Cd₂ZnTe₂Se in #36 / HSE06 + SOC / intrinsic S_aa(900 K): -587 uV/K / intrinsic b-axis thermopower at 900 K: -628 uV/K / S_c (undoped, 900 K): -705 uV/K
C₃₀H₃₅N₃O₄ in #1 / r2SCAN+rVV10 / atomic volume: 8.4 Å³ per atom
HoBi in #225 / HSE / S (undoped, 300 K): -5 uV/K / S (undoped, 600 K): -10 uV/K / S (undoped, 900 K): -14 uV/K
TiPd₄Al in #12 / r²SCAN / elastic constant C11: 219 GPa / elastic constant C12: 148 GPa / elastic constant C13: 137 GPa / elastic constant C22: 197 GPa / elastic constant C23: 171 GPa / elastic constant C33: 216 GPa
YCuS₂ in #62 / r²SCAN / average vibrational frequency of the yttrium atoms: 143 cm-1 / average vibrational frequency of the copper atoms: 101 cm-1 / average vibrational frequency of the sulfur atoms: 244 cm-1
Zn₂PdCl₆ in #15 / r2SCAN+rVV10 / electron effective mass at 6° from the normal to the bc plane: 3.0 m0 / effective mass of electrons at an angle of 6° to the crystallographic c axis: 5.0 m0
Mg₃SnS₄ in #123, +1.8% shear deformation between [100] and [001] / WC / electronic density of states near the Fermi level (within about 0.2 eV): 0.022 states/eV per atom
Mo2AsP in Imm2 / r²SCAN / molybdenum 4d occupation number per atom: 5.5 / centre of gravity of the occupied Mo 4d states with respect to the Fermi energy: -3.24 eV / arsenic 4s occupation number per atom: 1.5 / centre of gravity of the occupied As 4s states with respect to the Fermi energy: -12.44 eV / arsenic 4p occupation number per atom: 3.4 / centre of gravity of the occupied As 4p states with respect to the Fermi energy: -4.73 eV
Na2Cu2TeO6 in C2/m / r2SCAN and HSE06 / wavenumber ν̃ of the most intense IR line: 428 cm-1 / maximum IR mode intensity: 1473 km/mol / combined IR intensity of all vibrational modes: 4846 km/mol / highest infrared-active longitudinal optical mode frequency: 731 cm-1
ScIn(BO₃)₂ in #148, substitutional Mg on the Sc site / r2SCAN with HSE06 band edges (remark: further charges may be stable) / zero-phonon line (ZPL) for electron capture at q = 0: 4.71 eV / Franck-Condon shift d_FC for capture of an electron by a center of charge 0: 1.18 eV / ⟨ħω⟩ (e⁻ capture, initial q = 0): 91 meV / lower limit on the Huang–Rhys factor for electron capture by a center of charge 0: 13.0 / classical electron capture barrier ΔE_b (initial charge 0): 2.63 eV / PL peak position for radiative electron capture by the 0 charge state: 3.53 eV
NaNd₂IrO₆(010) in #14, O termination above O, from the bulk band edges / HSE (remark: 4f levels left out) / valence band maximum below the vacuum level: 5.67 eV
KNa2H3 in P-3m1 / r2SCAN shifted to the HSE06 gap / ordinary refractive index at 589 nm: 1.69 / refractive index n_c at 589 nm: 1.68
SrAg2SiSe3S in P1 / r2SCAN and r2SCAN+rVV10 (remark: signs depend on the cell's orientation) / electronic contribution to the electro-optic coefficient r11: -0.67 pm/V / electronic contribution to the electro-optic coefficient r43: 0.17 pm/V / electronic contribution to the electro-optic coefficient r22: -0.54 pm/V / electronic contribution to the electro-optic coefficient r32: 0.17 pm/V / electronic contribution to the electro-optic coefficient r53: 0.10 pm/V / electronic contribution to the electro-optic coefficient r21: -0.05 pm/V
MoWPd₂Pt₂ in #25 / DFT-LDA (remark: doubtful: it includes the strain energy of another functional's geometry) / excess enthalpy over a mechanical mixture of Pmmn MoWPt₄ and Pmmn MoWPd₄: -23.10 meV atom⁻¹
WSTe/MoSeTe heterobilayer / HSE06 with r2SCAN's spin-orbit shift / calculated energy gap of MoSeTe: 1.59 eV / calculated energy gap of WSTe: 1.65 eV
KNiIrF6 in Imma / r2SCAN+U / main component V_zz of the EFG tensor at K: 0.44 ×10²¹ V/m² / K-site field-gradient asymmetry parameter: 0.78 / magnitude of the K quadrupole coupling constant: 0.643 MHz / highest nuclear quadrupole resonance frequency of potassium: 0.353 MHz / main component V_zz of the EFG tensor at Ni: -4.06 ×10²¹ V/m² / Ni-site field-gradient asymmetry parameter: 0.06
Pb₄LuSb₃O₁₃ in #160 / r²SCAN / energy above the hull (EAH): 0.0 meV atom⁻¹ / cohesive energy E_c: 4.68 eV atom⁻¹ / density: 8.62 g/cc / SOC-corrected formation energy: -1.744 eV atom⁻¹
GaSe in #5 / vdW-DF-cx / magnetization M: 0.00 μB per atom
Cr₃PtN in #221 / MACE-MPA-0 (machine-learned potential) (remark: not the ground state; without LO-TO splitting) / highest optical phonon frequency at Γ: 390 cm-1
ordered CaS₀.₅Se₀.₅ in #166, [0001] axis strained uniaxially by -1.5% / r²SCAN / a: 4.133 Å / lattice constant c: 19.88 Å / density: 3.239 g/cc / nearest-neighbor distance averaged over all atoms: 2.889 Å / smallest first-neighbour distance of calcium: 2.872 Å / longest Ca bond length in the first coordination shell: 2.939 Å
Cu₂ZnGeSe₂S₂ in #31, substitutional Sb on the Ge site / HSE / (1+/0) defect level above the top of the valence band: 0.69 eV / (1+/0) defect level below the bottom of the conduction band: 0.76 eV / (0/1−) defect level above the top of the valence band: 1.09 eV / (0/1−) defect level below the bottom of the conduction band: 0.37 eV
La2Fe2Al2C in C2/m, (010) surface, 10.5 Å film / GGA-PBEsol / WF: 3.65 eV
SrTi(BO₃)₂ in #148 / r2SCAN shifted to the HSE06 gap / long-wavelength refractive index: 1.87 / high-frequency dielectric constant: 3.49 / index of refraction n for 589 nm light: 1.91 / static electronic birefringence: 0.113 / birefringence at 589 nm: 0.124 / V_d: 29
NiCuAl in Pnma / r²SCAN / ε′(633 nm): -5.7 / imaginary part of the dielectric function at 633 nm: 16